## YMn2C2 in P-3m1
r2SCAN meta-GGA results
volume of the unit cell: 62.90 Å³
number of atoms in the cell: 5
volume per atom: 12.58 Å³